r²SCAN predicts that Na2Pt3Si5 (Ibam) has a conventional cell volume of 671.6 Å³ and a number of formula units Z of 4. r²SCAN predicts that sodium thorium antimonide (Na2ThSb2) (No. 164) has a conventional cell volume of 158.8 Å³ and a number of formula units Z of 1. r2SCAN+U+rVV10 gives Fe(OH)Cl (No. 36) a conventional cell volume of 206.7 Å³ and a number of atoms in the cell of 16. PBE gives CoTiO3 (R-3) a conventional cell volume (hexagonal axes, 30 atoms) of 310.8 Å³. PBEsol gives CsCa4P2As (No. 123) a conventional cell volume of 271.0 Å³ and a number of atoms in the cell of 8. r²SCAN gives the Sc-Nb-Zn compound ScNb2Zn2 (No. 139) a conventional cell volume (10 atoms) of 176.7 Å³. r²SCAN predicts that KHg(CO3)F (P-6) has a conventional cell volume (Z = 1) of 107.0 Å³. r²SCAN gives La3RuSbSiO2Br (No. 129) a conventional cell volume of 394.4 Å³ and a number of atoms in the cell of 18. TM gives the Co-Ni-Ga compound CoNi2Ga (No. 123) a conventional cell volume (4 atoms) of 44.55 Å³. r2SCAN+rVV10 predicts that CuAu-ordered CuGaTe2 has a conventional cell volume of 107.6 Å³ and a number of atoms in the cell of 4. r²SCAN predicts that SrCaTi2O6 (I-42m) has a conventional cell volume of 232.3 Å³, a number of atoms in the cell of 20 and a volume per atom of 11.61 Å³. PBEsol gives B2 SnSb a conventional cell volume (Z = 1) of 52.43 Å³ and a volume per atom of 26.22 Å³. r²SCAN gives Mg(HF2)2 (No. 70) a conventional cell volume of 462.0 Å³ and a number of atoms in the cell of 56. HSE06 predicts that the Ti-Cu compound TiCu2 (No. 191) has a conventional cell volume of 39.68 Å³ and a number of atoms in the cell of 3. LDA gives SnSi5C6 (No. 1) a conventional cell volume (12 atoms) of 135.4 Å³. r²SCAN gives sodium copper sulfide (NaCuS) (No. 194) a conventional cell volume of 106.0 Å³ and a number of atoms in the cell of 6. PBE gives Ga3AlP3As (No. 8) a conventional cell volume of 344.4 Å³ and a number of formula units Z of 2. rev-vdW-DF2 gives Si2SeCTe5 (No. 156) a conventional cell volume of 221.1 Å³ and a number of atoms in the cell of 9. PBEsol predicts that Sb2Si3S9 (No. 176) has a conventional cell volume of 707.8 Å³ and a number of formula units Z of 2. rigid-ion Morse (force field) gives ordered Sr0.5Ca0.5Mg2O3 (No. 5) a conventional cell volume of 279.6 Å³ and a number of atoms in the cell of 24. HSE06+D3 predicts that ordered ZrS0.2Se1.8 (No. 156) has a conventional cell volume of 385.0 Å³ and a number of atoms in the cell of 15. B3LYP gives L12 CrPt3 a conventional cell volume of 62.88 Å³, a number of formula units Z of 1 and a volume per atom of 15.72 Å³. PBE predicts that NiCO3 (No. 167) (remark: not the ground state) has a conventional cell volume (hexagonal axes, Z = 6) of 276.5 Å³. r²SCAN gives Sc4C2P (No. 63) a conventional cell volume (28 atoms) of 439.3 Å³ and a volume per atom of 15.69 Å³.